Simulation summary

ditungsten nitride (W2N) (space group P63/mmc) by DFT-r2SCAN -> ΔE_hull 72 meV per atom, cohesive energy per atom 7.16 eV/atom, DOS at EF 0.53 per eV per atom, band value of the electronic specific heat coefficient 3.75 mJ/(mol K²), density ρ 17.44 g cm⁻³, formation enthalpy with spin-orbit coupling -0.237 eV/atom; vs experiment: W2N (Fm-3m): formation enthalpy = -17.2 kcal/mol, or -0.249 eV/atom (298 K); W2N (cubic, Fm-3m): density = 17.7 g/cm³
amorphous Zr80Ti20 by DFT-r2SCAN (remark: a learned potential made the glass) -> S_vib at room temperature 4.65 k_B per atom, phonon zero-point energy 25.4 meV per atom
non-crystalline GeSeS (atomic ratio Ge:Se:S = 22:13:65) by r2SCAN+rVV10 (remark: a learned potential made the glass) -> S_vib at room temperature 3.96 k_B per atom, phonon zero-point energy 40.8 meV per atom
HfZr2Ni2Pd2P4 (space group Pm) by DFT-r2SCAN -> ΔE_hull 52 meV per atom, cohesive energy per atom 5.50 eV/atom, DOS at EF 0.18 per eV per atom, band value of the electronic specific heat coefficient 4.6 mJ/(mol K²), density ρ 7.83 g cm⁻³, formation enthalpy with spin-orbit coupling -1.060 eV/atom
ScMgGa2 (space group P4/mmm) by DFT-r2SCAN -> ΔE_hull 0.0 meV per atom, cohesive energy per atom 3.35 eV/atom, DOS at EF 0.27 per eV per atom, band value of the electronic specific heat coefficient 2.56 mJ/(mol K²), density ρ 4.83 g cm⁻³
Ti4AlBi2 (space group I4/mcm) by r2SCAN+DMFT at 600 K with a fixed double counting -> DMFT magnetic-ion character of the band-edge states (lesser of the two edge values, 0 if there is no gap or a broad band defines it) 0.00 %, electronic heat capacity coefficient by DMFT 36.12 mJ/(mol K²)
CaPt6Ga12 (space group R-3m) by DFT-r2SCAN -> ΔE_hull 71 meV per atom, cohesive energy per atom 4.31 eV/atom, DOS at EF 0.17 per eV per atom, band value of the electronic specific heat coefficient 7.4 mJ/(mol K²), density ρ 10.49 g cm⁻³, formation enthalpy with spin-orbit coupling -0.597 eV/atom
BaCa3F8 (space group Pm-3m) by DFT-r2SCAN -> constant-volume heat capacity at 50 K 46 J/(mol K), constant-volume heat capacity at 100 K 139 J/(mol K), constant-volume heat capacity at 200 K 236 J/(mol K), constant-volume heat capacity at 298 K 268 J/(mol K), constant-volume heat capacity at 600 K 290 J/(mol K), constant-volume heat capacity at 1000 K 296 J/(mol K)
Mn2NF (space group Cmmm) by PET-OMat, harmonic, on a structure that the potential relaxed and DFT didn't -> MLIP ratio of the top to the bottom of the first phonon gap (1 if gapless) 1, EZP (ML potential) 50.8 meV per atom, MLIP vibrational entropy S_vib at 298 K 97.6 J/(mol K)
BaFe2In9 (space group P6/mmm) by DFT-r2SCAN -> ΔE_hull 95 meV per atom, cohesive energy per atom 2.87 eV/atom, DOS at EF 0.32 per eV per atom, band value of the electronic specific heat coefficient 9.1 mJ/(mol K²), density ρ 7.25 g cm⁻³
Ti4MoCo (space group P3m1), double counting: fixed, bands: pbesol, kelvin: 600 by PBEsol+DMFT at 600 K with a fixed double counting -> DMFT magnetic-ion character of the band-edge states (lesser of the two edge values, 0 if there is no gap or a broad band defines it) 0.00 %, electronic heat capacity coefficient by DMFT 29.34 mJ/(mol K²)
Ti8AgZn3 (space group P4/mmm) by DFT-r2SCAN -> ΔE_hull 1 meV per atom, cohesive energy per atom 3.88 eV/atom, DOS at EF 0.78 per eV per atom, band value of the electronic specific heat coefficient 22.1 mJ/(mol K²), density ρ 5.82 g cm⁻³
Tm2ReB6 (space group Pbam) by DFT-r2SCAN (remark: 4f levels left out) -> ΔE_hull 0.0 meV per atom, DOS at EF 0.19 per eV per atom, band value of the electronic specific heat coefficient 3.96 mJ/(mol K²), density ρ 10.38 g cm⁻³, formation enthalpy with spin-orbit coupling -0.747 eV/atom
Hf2NbSb (space group P4/mmm) by PBEsol+DMFT -> coefficient of the T-linear term in the electronic heat capacity 5.952 mJ/(mol K²)
Ni5Ta3O12 (space group R3c) by r2SCAN, harmonic, at constant volume -> harmonic heat capacity at 298 K by r2SCAN 396 J/(mol K)
germanium selenide (GeSe) (space group R-3m) by r2SCAN+rVV10 -> lattice vibrational entropy at 50 K 10.2 J/(mol K), lattice vibrational entropy at 100 K 29.2 J/(mol K), lattice vibrational entropy at 200 K 57.8 J/(mol K), lattice vibrational entropy at 298 K 76.4 J/(mol K), lattice vibrational entropy at 600 K 110.6 J/(mol K), lattice vibrational entropy at 1000 K 135.8 J/(mol K); vs experiment: GeSe (Pnma): standard entropy = 79.64 J/(mol K) (298.15 K)